First-principles data

Q: What does r2SCAN give for tetragonal Ba3MgO4 [#129]?
A: The volume of the unit cell is 291.5 Å³ and the number of formula units Z is 2.

Q: What does r2SCAN give for tetragonal CaZnGeH [#129]?
A: The volume of the unit cell is 131.0 Å³, the number of atoms in the cell is 8 and the volume per atom is 16.38 Å³.

Task: estimate the r2SCAN result for WCrB [Pnma].
Answer: volume of the unit cell 128.1 Å³, number of atoms in the cell 12 and volume per atom 10.67 Å³

Q: What does WC give for tetragonal SrPbCu4O4 [#119]?
A: The volume of the unit cell is 290.1 Å³ and the number of formula units Z is 2.